Computed values

r2SCAN+rVV10 predicts that C6H12CuN4OS2 [Cc] has a formation energy of -0.16 eV atom⁻¹.
r2SCAN+rVV10 predicts that tetragonal ZrBi2 [I4/mcm] has a wavelength of the dip in reflectivity of 410 nm and a reflectance at the dip minimum of 54 %.
HSE predicts that a vacancy on the O sublattice in monoclinic K4(H2P2O7)2·H2O [C2/c] (Wyck. 4e, frac. coords [0, 0.5, 0.25]) (remark: further charges may be stable) has a (0/2+) thermodynamic transition level above the valence band edge of 2.69 eV and a (0/2+) thermodynamic transition level below the conduction band edge of 4.42 eV.
r²SCAN predicts that tetragonal MgBeSi2P4 [I-4] (for T = 600 K) has a phonon frequency at which cumulative κ_lat reaches 50% of the total of 87 1/cm and a phonon frequency at which cumulative κ_lat reaches 90% of the total of 193 1/cm.
r2SCAN+rVV10 with HSE06 band edges predicts that Br at the Se position in monoclinic GaSe (gallium selenide) [C2/m] (Wyckoff position 4i (0.04, 0, 0.33)) has an emission linewidth at room temperature for hole capture by the -1 charge state of 0.44 eV.
r2SCAN with HSE06 band edges gives a vacancy on the N sublattice in chalcopyrite beryllium silicon nitride [I-42d] (in the growth limit that most favours this defect) a defect formation energy at mid-gap of 1.42 eV.
HSE gives the Fe interstitial in cubic Dy2O3 (dysprosium oxide) [Ia-3] a no-phonon line energy for hole trapping by the defect in charge state +1 of 3.08 eV, a Franck-Condon shift dFC for capture of a hole by a center of charge +1 of 1.13 eV, a ⟨ħω⟩ (h⁺ capture, initial q = +1) of 52 meV, a lower limit of the Huang-Rhys parameter for hole capture at q = +1 of 21.9, a classical hole capture barrier (q = +1) of 0.84 eV and a peak photon energy emitted if hole capture by the +1 charge state is radiative of 1.95 eV.
r2SCAN+rVV10 predicts that hexagonal Rb3P (rubidium phosphide) [P63/mmc] has a formation energy of -0.30 eV atom⁻¹.
r2SCAN+rVV10 gives L10 CuAu [P4/mmm] a Drude plasma frequency for E ∥ a of 8.90 eV, a plasma energy along the b direction of 8.90 eV, a plasma frequency ωp along c of 8.62 eV and a free-carrier plasma frequency along the direction where it is highest of 8.90 eV.
HSE predicts that TiNbCN [P4mm] has a formation energy of -1.16 eV atom⁻¹.
r²SCAN gives a (100) slab of tetragonal FeIr2Rh [I4/mmm] (5.7 Å thin film) a WF of 5.02 eV.
r²SCAN gives orthorhombic ScTi2NiIr2Al3 [Amm2] a bulk modulus B of 166 GPa.
G0W0 from HSE06 with spin-orbit coupling predicts that SnSbTe [P-3m1] (start: HSE06) has an energy margin of the topological classification (G0W0) of 0.43 eV, a signed inversion gap at the G0W0 level (negative when bands are inverted) of -0.81 eV and a persistent inversion energy in the single-shot GW approximation of -0.43 eV.
HSE predicts that rhombohedral K6PbF8 [R-3] has a calculated minimum direct band gap of 6.47 eV, a calculated band gap including spin-orbit coupling of 5.81 eV and a calculated minimum direct band gap with spin-orbit coupling of 5.84 eV.
GGA-PBEsol gives cubic Mg2Si (magnesium silicide) [Fm-3m] (+0.8% strain applied along the [111] axis) a strain energy per atom of 0.382 meV atom⁻¹ and a uniaxial stress (tension positive) of 0.860 GPa.
r2SCAN+rVV10 and r2SCAN predicts that tetragonal Ba2HfS4 [I4/mmm] has an αe of 1.58, an electron polaron stabilization energy of 54 meV, an e⁻ polaron eff. mass of 0.46 m₀, a Fröhlich coupling constant α for holes of 2.79, a stabilisation energy of the hole polaron of 96 meV and a m* (hole polaron) of 2.0 m₀.